First-principles data

At the HSE06+SOC level, holes in Ag2In2SeS3 [C2] shows a largest ratio of power factor to scattering time at 300 K of 10 ×10¹⁰ W/(m K² s), a largest ratio of power factor to scattering time at 600 K of 32 ×10¹⁰ W/(m K² s) and a largest ratio of power factor to scattering time at 900 K of 50 ×10¹⁰ W/(m K² s). At the r2SCAN level, PdIn3Sn [C2/m] shows an ω_p of 5.63 eV, an rms Fermi velocity ⟨v_F²⟩^(1/2) of 8.69 ×10⁵ m/s, a bulk resistivity × electron mean free path of 14.2 ×10⁻¹⁶ Ω m², a smallest intraband plasma frequency of 5.13 eV, a maximum plasma energy ħω_p of 6.46 eV and a ρλ product along the best axis of 11.5 ×10⁻¹⁶ Ω m². According to r2SCAN, Ti11S2 [C2/m] has an elastic shear modulus of 47 GPa and a tensile modulus of 124 GPa. According to HSE06, hexagonal WO3 [P6_3/mcm] has a calculated minimum direct energy gap of 2.39 eV, a calculated band gap including spin-orbit coupling of 2.36 eV and a calculated minimum vertical band gap in the presence of SOC of 2.36 eV. Experiment gives WO3 (P21/c) a smallest direct gap of 3.5 eV (direct optical gap, photoelectrochemical) and a band gap of 2.7 eV.